DFT results

K4Br3Cl (Pm-3m); PBEsol; unit cell volume 272.5 Å³; number of atoms in the cell 8
BiSb4Te7 (P-3m1, #164); optB86b-vdW; conventional cell volume (12 atoms) 392.6 Å³; volume per atom 32.72 Å³
AgYS2 (P3m1, #156); PBEsol; unit cell volume 89.17 Å³; number of atoms in the cell 4; volume per atom 22.29 Å³
delafossite GaCuO2 (R-3m); MACE-MPA-0 (machine-learned potential); unit cell volume (hexagonal axes, 12 atoms) 137.8 Å³
ordered Sn0.5Si0.125Ge0.375 (R3m, #160); r2SCAN+rVV10; cell volume V (hexagonal axes, 24 atoms) 677.6 Å³; volume per atom 28.23 Å³
HfSnO4 (C2/m); RPBE; unit cell volume (Z = 4) 354.5 Å³; volume per atom 14.77 Å³
ScFe2Si2 (Pbcm); r2SCAN; volume of the unit cell 263.2 Å³; number of formula units Z 4
Zr7LaKO16 (R3, #146); r2SCAN; unit cell volume (hexagonal axes, Z = 3) 959.2 Å³; volume per atom 12.79 Å³
Re3Mo2O2N8H5 (P3m1, #156); r2SCAN+rVV10; unit-cell volume 181.6 Å³; number of atoms in the cell 20
PbLaCsF6 (P3, #143); r2SCAN; cell volume V 154.2 Å³; number of atoms in the cell 9
BeIF (P21/c, #14); r2SCAN+rVV10; cell volume V (Z = 4) 273.7 Å³
Ac2Au4ZnSi3 (P-4m2); r2SCAN; volume of the conventional unit cell (Z = 1) 207.9 Å³
W2Ta2O11 (R-3m, #166); r2SCAN+rVV10; conventional cell volume (hexagonal axes, Z = 3) 690.3 Å³
PbAu2Cl8 (I422); r2SCAN+rVV10; unit cell volume (22 atoms) 581.9 Å³; volume per atom 26.45 Å³
Pb4S2SeTe (Pm); rev-vdW-DF2; unit cell volume 237.3 Å³; number of formula units Z 1; volume per atom 29.66 Å³
NF3 (P63); r2SCAN+rVV10; volume of the conventional unit cell 114.7 Å³; number of atoms in the cell 8
NiCo3Zr2Si4 (P-4m2, #115); PBEsol; cell volume 132.3 Å³; number of formula units Z 1
tetragonal lithium metaborate; r2SCAN+rVV10; unit cell volume (16 atoms) 113.6 Å³
MgRuAs (P-62m); MACE-MPA-0 (machine-learned potential); unit cell volume (9 atoms) 143.0 Å³
SnIn2Pd9 (P4/mmm, #123); r2SCAN; cell volume V 192.0 Å³; number of atoms in the cell 12
ordered Sn0.75Ge0.25O2 (C222, #21); PBEsol; cell volume V (24 atoms) 309.5 Å³; volume per atom 12.90 Å³
C3Sb5As (Cmm2, #35); r2SCAN+rVV10; cell volume 783.4 Å³; number of atoms in the cell 36; volume per atom 21.76 Å³
Cu3VO4 (C2/c); r2SCAN; unit cell volume 365.4 Å³; number of formula units Z 4
Sn16PtCa15O48 (P1, #1); B3LYP; unit cell volume 1094 Å³; number of formula units Z 1